First-principles data

SrMg2PtSi [I4mm]; DFT-r2SCAN; plasma frequency: 4.58 eV; rms Fermi velocity: 7.06 ×10⁵ m/s; resistivity times mean free path: 18.7 ×10⁻¹⁶ Ω m²; lowest plasma frequency: 3.32 eV; highest plasma frequency: 6.39 eV; resistivity times mean free path along best axis: 10.7 ×10⁻¹⁶ Ω m²
orthorhombic americium silicide (Am3Si4) [Immm]; DFT-r2SCAN; plasma frequency: 2.72 eV; rms Fermi velocity: 3.25 ×10⁵ m/s; resistivity times mean free path: 22.8 ×10⁻¹⁶ Ω m²; lowest plasma frequency: 1.89 eV; highest plasma frequency: 3.65 eV; resistivity times mean free path along best axis: 13.1 ×10⁻¹⁶ Ω m²
orthorhombic lanthanum nickel rhodium silicide (La2NiRh2Si3) [Amm2]; DFT-r2SCAN; plasma frequency: 3.17 eV; rms Fermi velocity: 3.90 ×10⁵ m/s; resistivity times mean free path: 21.1 ×10⁻¹⁶ Ω m²; lowest plasma frequency: 2.73 eV; highest plasma frequency: 3.57 eV; resistivity times mean free path along best axis: 18.8 ×10⁻¹⁶ Ω m²
La2Pd4GeP3 [P4mm]; DFT-r2SCAN; plasma frequency: 4.11 eV; rms Fermi velocity: 5.85 ×10⁵ m/s; resistivity times mean free path: 17.4 ×10⁻¹⁶ Ω m²; lowest plasma frequency: 4.03 eV; highest plasma frequency: 4.26 eV; resistivity times mean free path along best axis: 16.8 ×10⁻¹⁶ Ω m²
orthorhombic Hf-Ga-Al compound HfGaAl [Cmmm]; DFT-r2SCAN; plasma frequency: 4.21 eV; rms Fermi velocity: 6.59 ×10⁵ m/s; resistivity times mean free path: 19.3 ×10⁻¹⁶ Ω m²; lowest plasma frequency: 3.43 eV; highest plasma frequency: 4.61 eV; resistivity times mean free path along best axis: 15.5 ×10⁻¹⁶ Ω m²
monoclinic Y-Ag-Zn compound Y2AgZn2 [C2/m]; DFT-r2SCAN; plasma frequency: 2.79 eV; rms Fermi velocity: 3.32 ×10⁵ m/s; resistivity times mean free path: 22.8 ×10⁻¹⁶ Ω m²; lowest plasma frequency: 2.26 eV; highest plasma frequency: 3.18 eV; resistivity times mean free path along best axis: 18.0 ×10⁻¹⁶ Ω m²
CuAu2Te4 [C2/m]; DFT-r2SCAN; plasma frequency: 6.09 eV; rms Fermi velocity: 8.69 ×10⁵ m/s; resistivity times mean free path: 12.2 ×10⁻¹⁶ Ω m²; lowest plasma frequency: 5.65 eV; highest plasma frequency: 6.56 eV; resistivity times mean free path along best axis: 10.6 ×10⁻¹⁶ Ω m²
monoclinic tantalum vanadium carbide (Ta2V3C4) [C2/m]; DFT-r2SCAN; plasma frequency: 3.84 eV; rms Fermi velocity: 3.85 ×10⁵ m/s; resistivity times mean free path: 13.8 ×10⁻¹⁶ Ω m²; lowest plasma frequency: 3.34 eV; highest plasma frequency: 4.25 eV; resistivity times mean free path along best axis: 11.8 ×10⁻¹⁶ Ω m²
trigonal B2Cs3O6Sr [P-3m1]; DFT-r2SCAN; plasma frequency: 0.66 eV; rms Fermi velocity: 0.81 ×10⁵ m/s; resistivity times mean free path: 93.0 ×10⁻¹⁶ Ω m²; lowest plasma frequency: 0.13 eV; highest plasma frequency: 0.80 eV; resistivity times mean free path along best axis: 63.0 ×10⁻¹⁶ Ω m²
orthorhombic ordered W0.5Mo0.5Rh [Pmm2]; DFT-r2SCAN; plasma frequency: 6.71 eV; rms Fermi velocity: 5.97 ×10⁵ m/s; resistivity times mean free path: 6.83 ×10⁻¹⁶ Ω m²; lowest plasma frequency: 6.11 eV; highest plasma frequency: 7.49 eV; resistivity times mean free path along best axis: 5.46 ×10⁻¹⁶ Ω m²
orthorhombic Cu-Ag compound Cu3Ag [Cmmm]; DFT-r2SCAN; plasma frequency: 8.33 eV; rms Fermi velocity: 11.0 ×10⁵ m/s; resistivity times mean free path: 8.02 ×10⁻¹⁶ Ω m²; lowest plasma frequency: 8.19 eV; highest plasma frequency: 8.41 eV; resistivity times mean free path along best axis: 7.51 ×10⁻¹⁶ Ω m²
hexagonal La-Y-Ag compound LaY2Ag6 [P6/mmm]; DFT-r2SCAN; plasma frequency: 4.52 eV; rms Fermi velocity: 4.94 ×10⁵ m/s; resistivity times mean free path: 12.9 ×10⁻¹⁶ Ω m²; lowest plasma frequency: 3.82 eV; highest plasma frequency: 4.83 eV; resistivity times mean free path along best axis: 11.6 ×10⁻¹⁶ Ω m²